DFT results

We ran r²SCAN on Ba<sub>2</sub>IrO<sub>3</sub> in Immm, No. 71 and found that its formation energy is -2.1 eV per atom.
When AlLa<sub>7</sub> in Fm-3m, No. 225 is calculated with r²SCAN, the formation energy is -0.1 eV per atom.
We ran r²SCAN on Au<sub>2</sub>BiPd<sub>3</sub> in Cmmm, No. 65 and found that its formation energy is -0.2 eV per atom.
When Pd<sub>2</sub>Zr in I4/mmm, No. 139 is calculated with r2SCAN+D3(BJ)-ATM, the formation energy is -0.8 eV per atom.
When Li2IrCuH6 in P-3m1 is calculated with r²SCAN, the formation energy is -0.3 eV per atom.
When Ba<sub>2</sub>La<sub>2</sub>O<sub>12</sub>W<sub>2</sub>Zn in R-3, No. 148 is calculated with r²SCAN, the formation energy is -3.0 eV per atom.
When BrCrI<sub>2</sub> in Amm2, No. 38 is calculated with SevenNet-l3i5 (machine-learned potential) (remark: not the ground state; doubtful: it includes the strain energy of another functional's geometry), the formation energy is -0.6 eV per atom.
We ran BLYP on Aurivillius-phase Bi<sub>2</sub>Nb<sub>2</sub>O<sub>9</sub>Sr in Cmc2<sub>1</sub>, No. 36 and found that its formation energy is -2.4 eV per atom.